Within SCAN+rVV10, Mo3Co4Sn2 in P-3m1 (+2.25% shear strain between [1-100] and [0001]) is found to have a density of states within about 0.2 eV of the Fermi level of 0.497 states/eV per atom, a spin polarisation near the Fermi level of 34.93 % and a largest spin moment on one atom of 1.619 μB. Y2Si3 in Fdd2 was studied in PBEsol, where its density of states within about 0.2 eV of the Fermi level equals 0.396 states/eV per atom, its shear modulus (Hill average) equals 50.98 GPa, its Young's modulus (Hill average) equals 130.4 GPa, its Poisson's ratio (Hill average) equals 0.279, its longitudinal speed of sound in a polycrystal equals 5.998 km/s and its transverse speed of sound in a polycrystal equals 3.323 km/s.